First-principles data

Formula  Symmetry  Case  Functional  Remark  Result
MgFeO(BO3)  Pnma  -  r2SCAN+U  -  largest atomic moment 3.97 μB; magnetisation 0.00 T; lead of parallel spins over the best other order -19 meV per magnetic atom
Fe4HgTa  F-43m, #216  -  PBEsol+DMFT  -  largest lasting moment of a d shell in the paramagnet 1.285 μB; largest instantaneous moment of a d shell 2.130 μB; mass enhancement of the quasiparticles 3.036
MgMoO4  Cmcm, #63  at 600 kelvin  r2SCAN meta-GGA  -  median free path (heat carriers) 8.8 nm; median speed (heat carriers) 2.9 km/s; median lifetime (heat carriers) 3.1 ps
Na2BeGeCl6  R3  -  r2SCAN+rVV10  -  field gradient Vzz (Be) 0.97 ×10²¹ V/m²; field gradient's asymmetry (Be) 0.00; quadrupole coupling size (Be) 1.24 MHz; highest NQR line (Be) 0.621 MHz; field gradient Vzz (Ge) -7.18 ×10²¹ V/m²; field gradient's asymmetry (Ge) 0.00
Ca3N3Rh  P6_3/m, #176  -  r2SCAN meta-GGA  -  field gradient Vzz (N) -5.25 ×10²¹ V/m²; field gradient's asymmetry (N) 0.34; quadrupole coupling size (N) 2.59 MHz; highest NQR line (N) 2.16 MHz
ZrO2  Pca21  interstitial P, in the growth that favours it most  r2SCAN with HSE06 band edges  -  formation energy with Fermi level at valence band top (charge -2) 14.37 eV
As2Cd3HgP3Sb3  P2_1, #4  -  AMSET without the carriers' screening of phonons (r2SCAN's bands fitted to HSE06's, with spin-orbit coupling)  -  Seebeck coefficient with 10¹⁹ electrons per cm³ at 600 K by AMSET -211 μV/K; rate at which polar phonons scatter electrons in the pure crystal at 600 K 27.6 per ps; share of polar phonons in the pure crystal's scattering of electrons at 600 K 92 %
Li3Ce3MnSe8  R-3m  -  r2SCAN meta-GGA  -  computed whole band gap of the insulating spin 2.07 eV
Rb3AcBi2S6  C2/m  -  r2SCAN+rVV10 shifted to the HSE06 gap  -  onset of direct absorption at 1 per μm 3.36 eV; computed onset above band gap 0.35 eV; onset of direct absorption at 10 per μm 3.43 eV; direct absorption at 589 nm 0.00 per μm; efficiency of an ideal solar cell 0.5 μm thick by direct absorption 2.0 %
GaTc3O12  R3c  -  r2SCAN meta-GGA  -  energy above hull 0.0 meV/atom; cohesive energy 5.01 eV/atom; density 3.28 g/cm³
BeS2Zn  Pna2_1, #33  at 300 kelvin  r2SCAN meta-GGA  -  cubic forces at classical thermal displacements percent of harmonic 17; four phonon percent of heat carrying phonons scattering 6; tunnelling percent of conductivity 1
In-for-Ge or In-for-Si substitution at the heterointerface of SiO2 on (001)-oriented Si0.75Ge0.25  -  1.66×10¹⁴ atoms/cm²  HSE06 hybrid DFT  an idealized interface; this method failed its lab check  segregation energy (from the interior of Si0.75Ge0.25) -0.12 eV
AsIn2O8V  Amm2, #38  -  DFT (PBEsol)  -  static dielectric constant 9
C2Cs2EuO6  R-3m, #166  -  r2SCAN shifted to the HSE06 gap  -  onset of direct absorption at 1 per μm 3.14 eV; computed onset above band gap 0.20 eV; onset of direct absorption at 10 per μm 4.24 eV; direct absorption at 589 nm 0.00 per μm; efficiency of an ideal solar cell 0.5 μm thick by direct absorption 3.0 %
Co2P(102) surface  Pnma, #62  -  r2SCAN meta-GGA  -  work function 4.7 eV
Ba2DySbO6  Fm-3m  Er on Dy's site, in the growth that favours it most  r2SCAN with HSE06 band edges  further charges may be stable  formation energy with Fermi level at valence band top (charge 0) 0.03 eV